Task: estimate the r2SCAN meta-GGA result for the (10-14) surface of SrPdCuAl in R3m (ending in Cu over SrAl and, on the other side, ending in Pd over SrAl).
Answer: average surface formation energy 0.92 J/m^2 and average isotropic surface stress (positive = tensile) 0.6 N/m

Q: What does r2SCAN meta-GGA give for the monoclinic ordered GeTe₀.₅S₀.₅ (101̄) surface in P2₁/m (Ge-terminated, with S beneath and, on the other side, Ge-terminated, with Te beneath)?
A: The average surface formation energy is 0.17 J/m^2 and the average isotropic surface stress (positive = tensile) is 0.3 N/m.

Q: What does r2SCAN meta-GGA give for the tetragonal ScIr₂Ga (100) surface in P4/mmm (IrGa-terminated, with ScIr beneath and, on the other side, ScIr-terminated, with IrGa beneath)?
A: The average surface formation energy is 2.22 J/m^2 and the average isotropic surface stress (positive = tensile) is 3.7 N/m.

Task: estimate the r2SCAN meta-GGA result for the CaBe2Ge2-type HoIr₂Si₂ (101) surface (terminated by 2 Ho, with IrSi beneath and, on the other side, IrSi-terminated, with IrSi and IrSi beneath).
Answer: average surface formation energy 1.97 J/m^2 and average isotropic surface stress (positive = tensile) 1.3 N/m

Task: estimate the r2SCAN meta-GGA result for the D03 TaW₃ (100) surface (terminated by 2 W, with TaW beneath and, on the other side, TaW-terminated, with 2 W beneath).
Answer: average surface formation energy 4.34 J/m^2 and average isotropic surface stress (positive = tensile) 2.7 N/m

Q: What does r2SCAN meta-GGA give for the orthorhombic Sc₃Ge₇ (110) surface in Cmmm (Ge-terminated, with Sc, Ge, Ge, Sc, Ge and Ge beneath and, on the other side, Ge-terminated, with Sc, Ge and Ge beneath)?
A: The average surface formation energy is 0.90 J/m^2 and the average isotropic surface stress (positive = tensile) is 1.5 N/m.

Q: What does r2SCAN+rVV10 give for the hexagonal Ba₄IrCuZn₂ (0001) surface in P6̄m2 (Ba-terminated, with IrZn beneath and, on the other side, Ba-terminated, with CuZn beneath)?
A: The average surface formation energy is 0.27 J/m^2, the cleavage energy Ecl is 34.0 meV/Å² and the average isotropic surface stress (positive = tensile) is -0.3 N/m.

Q: What does r2SCAN meta-GGA give for the monoclinic Mg₃Nb₂O₈ (201̄) surface in C2/m (Mg₂O₂-terminated, with O beneath and, on the other side, O-terminated, with Nb beneath)?
A: The average surface formation energy is 1.15 J/m^2, the occupied surface-state energy relative to the VBM is 0.75 eV, the depth of empty surface states below the conduction band minimum is 0.32 eV and the average isotropic surface stress (positive = tensile) is 1.3 N/m.

Q: What does r2SCAN meta-GGA give for the rhombohedral Y₄Rh₉Ge₅ (101̄4) surface in R3̄m (terminated by a half layer of Y, with Ge beneath and, on the other side, terminated by a half layer of Y, with Y and RhGe beneath)?
A: The average surface formation energy is 1.64 J/m^2 and the average isotropic surface stress (positive = tensile) is 1.8 N/m.

Task: estimate the r2SCAN meta-GGA result for the (101) surface of Zr3TiBi2 in Immm (ending in half a plane of Zr over Ti and, on the other side, ending in half a plane of Zr over Bi).
Answer: average surface formation energy 1.40 J/m^2 and average isotropic surface stress (positive = tensile) 0.4 N/m

Task: estimate the r2SCAN meta-GGA result for the hexagonal Zr₂RuAl₃ (0001) surface in P6₃/mmc (terminated by 3 Al, with Zr beneath and, on the other side, Zr-terminated, with Ru beneath).
Answer: average surface formation energy 2.17 J/m^2 and average isotropic surface stress (positive = tensile) 2.9 N/m

Q: What does r2SCAN meta-GGA give for a (101) slab of tetragonal Sr₂CuO₂(CO₃) in I4/m (Cu₂O₂-terminated, with O beneath and, on the other side, O-terminated, with 2 Sr, O and O₃C beneath)?
A: The average surface formation energy is 0.79 J/m^2, the depth of empty surface states below the conduction band minimum is 0.40 eV and the average isotropic surface stress (positive = tensile) is 1.3 N/m.

Q: What does r2SCAN meta-GGA give for the rhombohedral AgZnAl₂ (0001) surface in R3̄m (Al-terminated, with Zn beneath and, on the other side, Ag-terminated, with Al beneath)?
A: The average surface formation energy is 1.10 J/m^2 and the average isotropic surface stress (positive = tensile) is 3.4 N/m.

Q: What does r2SCAN meta-GGA give for the tetragonal ScZr₂Ru₃ (001) surface in P4/mmm (Sc-terminated, with Ru beneath and, on the other side, Ru-terminated, with Zr beneath)?
A: The average surface formation energy is 2.37 J/m^2 and the average isotropic surface stress (positive = tensile) is 0.7 N/m.

Task: estimate the r2SCAN meta-GGA result for the cubic TiSiO₄ (111) surface in F4̄3m (terminated by a half layer of O, with Si beneath and, on the other side, terminated by a half layer of O, with Ti beneath).
Answer: average surface formation energy 1.37 J/m^2 and average isotropic surface stress (positive = tensile) -0.1 N/m

Q: What does r2SCAN meta-GGA give for the (101) surface of TiAu2 in I4/mmm (ending in Ti over Au and, on the other side, ending in Au over Au)?
A: The average surface formation energy is 1.83 J/m^2 and the average isotropic surface stress (positive = tensile) is 0.9 N/m.

Q: What does r2SCAN+rVV10 give for the tetragonal ordered CdSn₀.₅Ge₀.₅As₂ (101) surface in I4̄ (terminated by a half layer of As, with Cd, As and Sn beneath and, on the other side, terminated by a half layer of As, with Cd beneath)?
A: The average surface formation energy is 0.78 J/m^2 and the average isotropic surface stress (positive = tensile) is 1.7 N/m.

Task: estimate the r2SCAN meta-GGA result for the orthorhombic TiBi₂ (001) surface in Fddd (terminated by 2 Bi, with Bi beneath and, on the other side, Bi-terminated, with 2 Ti beneath).
Answer: average surface formation energy 0.67 J/m^2 and average isotropic surface stress (positive = tensile) 2.3 N/m

Task: estimate the r2SCAN meta-GGA result for the rhombohedral Mg₂MnTi₃S₈ (011̄2) surface in R3̄m (terminated by a half layer of Mg, with 2 S beneath and, on the other side, terminated by a half layer of Mg, with Ti₂S₄ beneath).
Answer: average surface formation energy 0.58 J/m^2 and average isotropic surface stress (positive = tensile) 0.9 N/m

Task: estimate the r2SCAN meta-GGA result for the tetragonal ordered Mg₀.₅Cd₀.₅SiAs₂ (001) surface in I4̄ (terminated by a half layer of CdSi, with 2 As beneath).
Answer: average surface formation energy 0.91 J/m^2, depth of empty surface states below the conduction band minimum 0.62 eV and average isotropic surface stress (positive = tensile) 1.2 N/m